Computed values

compound & method & remark & work of separation W_sep [J/m2] \\
\hline
CrB-type NiB(110)/orthorhombic perovskite YScO3(001) & r2SCAN+rVV10 & this method failed a lab check: work of separation & 1.67 \\